r2SCAN run on Mo₅Nb₃ (space group Im-3m) finished: highest phonon energy = 33 meV
r²SCAN+rVV10 run on Br₆KNaTc (space group P-31c) finished: Curie Weiss temperature = -20 K
HSE06 run on GeMnNa₂S₄ (space group I-4) finished: energy of formation = -1.00 eV per atom
r²SCAN+U run on Co₂Fe₁₂O₂₄Zn₃ (space group Imm2) finished: energy above hull = 80 meV/atom, density = 5.04 g/cm³
r2SCAN run on B₃NiRh₃ (space group Pnma) finished: bulk modulus = 300 GPa
r2SCAN run on O₈PuSrV₂ (space group I-4m2) finished: nearest neighbours (V–O) = 1.71 Å, nearest neighbours (Pu–O) = 2.36 Å, nearest neighbours (Sr–O) = 2.45 Å
r2SCAN run on CHfTi (space group C2/m) finished: colour CIELAB (L*) = 73, colour CIELAB (a*) = 1, colour CIELAB (b*) = 8, colour CIELAB (C*) = 8
evGW0@r²SCAN run on AgCa₂IO₆ (space group R3), uniaxial [1-100] strain of +4.5% finished: computed band gap = 3.56 eV
r²SCAN with HSE06 band edges run on Ag₂AlF₇Zn weberite, F monovacancy (V_F), Wyckoff 4e, fractional coordinates (0, 0.25, 0.86), defect formation energy minimized over allowed chemical potentials finished: formation energy with Fermi level in mid gap = 1.08 eV
r2SCAN run on IrPd₂Rh (space group R3m) finished: mean Bader basin volume (Rh) = 13.8 Å³, mean Bader basin volume (Ir) = 15.0 Å³, mean Bader basin volume (Pd) = 14.4 Å³
r²SCAN+rVV10 run on P₃Sc₂Y₂Zr (space group C2/m) (remark: the magnetic order is undecided) finished: largest atomic moment = 0.40 μB, magnetisation = 0.00 T, size of the spin polarisation at Fermi level = 0.00 %, lead of parallel spins over the best other order = -0.6 meV per magnetic atom
r²SCAN+rVV10 run on HScSe₂ (space group Pmn2₁) finished: quadrupole coupling size (H) = 0.118 MHz, highest NQR line (H) = 0.088 MHz